Computed values

When selenium-site fluorine in cubic K4GeSe4 (space group P-43n) (most favourable growth environment for this defect, position 24i, (x, y, z) = (0.1, 0.35, 0.61)) is calculated with r²SCAN+rVV10 with HSE06 band edges (remark: further charges may be stable), the formation energy with Fermi level in mid gap is 1.30 eV. We ran r²SCAN+rVV10 with HSE06 band edges on oxygen-site chlorine in smirnite (Bi2O2(TeO3)) (Wyckoff 4c, x = 0.21, y = 0.25, z = 0.35, in the chemical potential limit that most favors the defect) and found that its formation energy with Fermi level in mid gap is 0.54 eV. We ran r²SCAN with HSE06 band edges on silver-site strontium in 3R-AgScO2 (Δμ from equilibrium with the host's decomposition products) (remark: further charges may be stable) and found that its formation energy with Fermi level in mid gap is 2.27 eV. We ran r²SCAN with HSE06 band edges on oxygen-site carbon in orthorhombic As2O5 (space group P2_12_12_1) (lattice site 4a (0.21 0.22 0.25), host decomposition products as atomic reservoirs) (remark: further charges may be stable) and found that its formation energy with Fermi level in mid gap is 4.71 eV. We ran r²SCAN with HSE06 band edges on niobium-site tungsten in orthorhombic Nb2Pd3Se8 (space group Pbam) (under the most favorable growth conditions for the defect) (remark: further charges may be stable) and found that its formation energy with Fermi level in mid gap is 0.23 eV. When copper-site cobalt in wurtzite-stannite Cu2CdGeSe4 (under the most favorable growth conditions for the defect) is calculated with r²SCAN with HSE06 band edges, the formation energy with Fermi level in mid gap is 0.54 eV. We ran r²SCAN with HSE06 band edges on beryllium-site vanadium in zinc-blende BeSe (under the most favorable growth conditions for the defect) and found that its formation energy with Fermi level in mid gap is 1.87 eV. When scandium-site zirconium in trigonal YSc2N3 (space group P-3m1) (under the most favorable growth conditions for the defect) is calculated with r²SCAN with HSE06 band edges (remark: further charges may be stable; Its formation energy is below zero at every Fermi level, so either the crystal takes up this defect in bulk, or a competing phase that would limit it isn't listed), the formation energy with Fermi level in mid gap is -1.00 eV. When scandium-site zirconium in triclinic Sr2Sc2(B2O5)(BO3)2 (space group P-1) (under the most favorable growth conditions for the defect) is calculated with r²SCAN with HSE06 band edges (remark: further charges may be stable), the formation energy with Fermi level in mid gap is -0.16 eV. We ran r²SCAN with HSE06 band edges on Al on Zr's site in Bi2PdZrO6 (space group C2) (in the growth that favours it most) (remark: further charges may be stable) and found that its formation energy with Fermi level in mid gap is -0.06 eV. When yttrium-site cerium in orthorhombic Y2Mo3O12 (space group Pba2) (Wyckoff 4c, x = 0.01, y = 0.19, z = 0, in the chemical potential limit that most favors the defect) is calculated with r²SCAN with HSE06 band edges, the formation energy with Fermi level in mid gap is -0.02 eV. We ran r²SCAN with HSE06 band edges on a vacant lithium site in tetragonal Li5La5Si4N12 (space group P-4b2) (most favourable growth environment for this defect, position 8i, (x, y, z) = (0.12, 0.29, 0.14)) (remark: further charges may be stable) and found that its formation energy with Fermi level in mid gap is 0.75 eV.